DFT results

| Compound | Symmetry | Theory | Remark | Result |
|---|---|---|---|---|
| Sr2MnWO6 | P21/c | HSE06 | - | electronic permittivity 4.28; refractive index 2.07; birefringence 0.007; reflectance below the gap 0.121; electronic polarisability 16.2 Å³ per formula unit |
| NH₄TiOF₃ | Pma2, No. 28 | r2SCAN and r2SCAN+rVV10 | has imaginary modes | electronic permittivity 3.18; refractive index 1.78; birefringence 0.454; reflectance below the gap 0.079; electronic polarisability 8.86 Å³ per formula unit; highest polar longitudinal frequency 3450 cm-1 |